PBEsol gives AuSn3Sb6 in R-3m, no. 166 a cell volume V (hexagonal axes, 30 atoms) of 811.8 Å³ and a volume per atom of 27.06 Å³.